DFT results

Ca2Pt2ZnSn3 in Cm by r²SCAN => N(EF) 0.30 per eV per atom